Simulation summary

Calculations on AlB2-type TiB2 with r2SCAN meta-GGA yield a distance between nearest boron atoms of 1.75 angstrom and a shortest Ti–B bond length of 2.38 angstrom.

Calculations on a CaCoSi2O6 pyroxene(010) slab (top layer half a layer of O, then Ca) with r2SCAN+U yield a shift of the outer O atoms toward the vacuum, relative to the slab midplane of -0.02 angstrom.

With r2SCAN with spin–orbit coupling, we obtain for conduction electrons in α-Li7VN4 a Seebeck coefficient S at room temperature and doping concentration 1e+18 cm⁻³ of -583 μV K⁻¹, a Seebeck coefficient S at room temperature and doping concentration 1e+19 cm⁻³ of -385 μV K⁻¹, a Seebeck coefficient S at room temperature and doping concentration 1e+20 cm⁻³ of -194 μV K⁻¹ and a Seebeck coefficient S at room temperature and doping concentration 1e+21 cm⁻³ of -55 μV K⁻¹.

Calculations on ordered Ba0.5Sr0.5Zr0.5Ti0.5O3 (F-43m) (+4.5% uniaxial strain along [001], other dimensions held) with r2SCAN meta-GGA yield an average electron effective mass of 0.70 m₀.

With r2SCAN meta-GGA, we obtain for SrSc2Pd3 (P4/mmm) a DOS(E_F) of 0.60 per eV per atom.

Calculations on Pm-3m VRh3(100) covered by I4/mcm Fe2B(001) with r2SCAN+rVV10 yield a W_sep of 5.83 J m-2, a d_min (film–substrate) of 2.27 angstrom and a Φ(Fe2B) − Φ(VRh3) of 0.56 eV.

With optPBE-vdW, we obtain for ordered In0.75Al0.25P0.5Sb0.5 (Pmm2) a mean atomic volume of 29.9 Å³ per atom.

Calculations on K2HgSi4O10 (P-1) with r2SCAN meta-GGA yield an E_hull of 0.0 meV per atom, a cohesion energy of 5.48 eV/atom, a calculated density of 3.59 g/cc and a heat of formation with spin-orbit effects included of -2.578 eV/atom.